First-principles data

formula  space group  functional  result
In2PbMgCl6  R-3  MACE-MPA-0 (machine-learned potential)  volume of the unit cell (hexagonal axes) 908.5 Å³; number of formula units Z 3
TaRe2C2  P-3m1  r²SCAN  conventional cell volume (5 atoms) 57.25 Å³; volume per atom 11.45 Å³